{"formula": "ThMo2Tc3O14", "sg": "#166", "xc": "r²SCAN+U, by a search for non-collinear orders", "net magnetic moment (non-collinear calculation) [μB per formula unit]": 0.00}
{"formula": "Se2S", "sg": "#5", "case": "at a temperature of 600 K", "xc": "r²SCAN+rVV10", "cutoff frequency for 50% of the phonon heat transport in 100 nm grains [cm⁻¹]": 45, "cutoff frequency for 90% of the phonon heat transport in 100 nm grains [cm⁻¹]": 100}
{"formula": "MoSeS (molybdenum sulfide selenide)", "sg": "#187", "xc": "r²SCAN+rVV10", "shear modulus μ [GPa]": 37.3, "E [GPa]": 91.0, "transverse contraction ratio": 0.22, "density [g/cm³]": 5.93, "B [GPa]": 39.6, "AU": 4.7}
{"formula": "Ge3Pb5", "sg": "#160", "xc": "DFT (LDA)", "lowest q = 0 optical phonon frequency ν_opt (minus sign if imaginary) [cm⁻¹]": 18.86}
{"formula": "amorphous Ta54Nb36Si10 oxide", "xc": "r²SCAN+rVV10", "remark": "a learned potential made the glass; this method failed its lab check; its conductivities tend to be low", "vibrational thermal conductivity at 100 K in the Allen–Feldman model [W/m·K]": 0.348, "vibrational thermal conductivity at 150 K in the Allen–Feldman model [W/m·K]": 0.469, "vibrational thermal conductivity at 200 K in the Allen–Feldman model [W/m·K]": 0.553, "vibrational thermal conductivity at 250 K in the Allen–Feldman model [W/m·K]": 0.614, "vibrational thermal conductivity at 400 K in the Allen–Feldman model [W/m·K]": 0.720, "vibrational thermal conductivity at 500 K in the Allen–Feldman model [W/m·K]": 0.756}
{"formula": "Li4CuOsO6", "sg": "C2", "xc": "DFT-r2SCAN", "closest Os–O contact distance [Å]": 1.94, "closest Cu–O contact distance [Å]": 2.01, "closest Li–O contact distance [Å]": 2.05}
{"formula": "IrAsTe(001) slab", "sg": "#198", "case": "film 12.3 angstroms in thickness", "xc": "DFT-PBEsol", "E_vac − E_VBM [eV]": 4.91}
{"formula": "TiVCAs", "sg": "#186", "xc": "DFT-r2SCAN", "V NQCC (absolute value) [MHz]": 1.07, "highest NQR transition frequency for V [MHz]": 0.230, "C-site Vzz [×10²¹ V/m²]": 0.18, "(Vxx − Vyy)/Vzz at the C site": 0.00, "As-site Vzz [×10²¹ V/m²]": -10.3, "(Vxx − Vyy)/Vzz at the As site": 0.00}